First-principles data

[optB86b-vdW] tetragonal YOF in P4/nmm: unit-cell volume = 80.16 Å³, number of atoms in the cell = 6